DFT results

| crystal | space group | functional | result |
|---|---|---|---|
| As₄CoNi₃Sc | No. 194 | r2SCAN+rVV10 | conventional cell volume 272.3 Å³; number of atoms in the cell 18 |
| Ba₂GeI₆ | No. 166 | optB88-vdW | unit-cell volume (hexagonal axes, Z = 3) 1185 Å³ |
| infinite-layer SrCuO2 | P4/mmm | r2SCAN+rVV10 | conventional cell volume (4 atoms) 52.36 Å³; volume per atom 13.09 Å³ |
| AgGa₃Nd | No. 107 | r2SCAN+rVV10 | unit-cell volume 196.8 Å³; number of formula units Z 2 |
| Zn4ReGa | F-43m | MACE-MPA-0 (machine-learned potential) | unit cell volume 334.3 Å³; number of formula units Z 4 |
| MgPb₂Se₂Te | No. 44 | MACE-MPA-0 (machine-learned potential) | unit cell volume (Z = 2) 348.8 Å³; volume per atom 29.07 Å³ |
| CHfNNb | No. 160 | GGA-PBEsol | conventional cell volume (hexagonal axes) 269.3 Å³; number of formula units Z 6 |
| D022 vanadium trialuminide | - | rev-vdW-DF2 | cell volume V (Z = 2) 116.8 Å³ |
| Sb₂Sn₂Te₅ | No. 8 | GGA-PBEsol | cell volume V 580.7 Å³; number of formula units Z 2 |
| CaP₂Rh₂ | No. 139 | SevenNet-0 (machine-learned potential) | unit cell volume 160.9 Å³; number of atoms in the cell 10; volume per atom 16.09 Å³ |
| Al₃Ga₂In₂P₇ | No. 160 | GFN1-xTB (tight binding) | volume of the unit cell (hexagonal axes, 42 atoms) 966.6 Å³; volume per atom 23.01 Å³ |
| InSnPS | P3m1 | r2SCAN+rVV10 | cell volume V (Z = 1) 109.3 Å³ |
| tantalum phosphide | No. 109 | HISS+SOC | volume of the conventional unit cell 123.5 Å³; number of atoms in the cell 8 |
| AuCa₂Sb | No. 225 | LDA | unit-cell volume (Z = 4) 388.6 Å³; volume per atom 24.29 Å³ |
| PbSiGe2 | P-4m2 | AM05 | cell volume 105.9 Å³; number of atoms in the cell 4; volume per atom 26.48 Å³ |
| La8Ru2C | C2/m | r²SCAN | unit cell volume (22 atoms) 678.7 Å³ |
| As₂Ga₃P | No. 44 | HSE | cell volume 264.5 Å³; number of atoms in the cell 12; volume per atom 22.04 Å³ |
| Nb2Co2In | P4/mbm | BEEF-vdW | volume of the unit cell 155.7 Å³; number of atoms in the cell 10 |
| Al₄NaO₂₇Re₄W₃ | No. 4 | r²SCAN | conventional cell volume (Z = 2) 1010 Å³ |
| Co₆Li₁₁O₁₈ | No. 43 | r2SCAN+U | unit-cell volume (Z = 8) 2274 Å³ |
| Ag₂S₃Te | No. 9 | r²SCAN | cell volume 568.3 Å³; number of atoms in the cell 24 |
| Bi₃SbSc₄Se₄ | No. 107 | r²SCAN | unit cell volume 609.2 Å³; number of formula units Z 2 |
| TiZrW2N4 | Amm2 | SG4 | conventional cell volume 165.0 Å³; number of atoms in the cell 16; volume per atom 10.32 Å³ |
| lithium nitrate | No. 167 | r2SCAN+rVV10 | volume of the conventional unit cell (hexagonal axes, Z = 6) 276.3 Å³; volume per atom 9.210 Å³ |